First-principles data

r2SCAN+D3(BJ) gives C24H22N2O4 (P-1) (remark: doubtful: two programs disagree under rVV10) a b-axis lattice constant of 6.090 Å.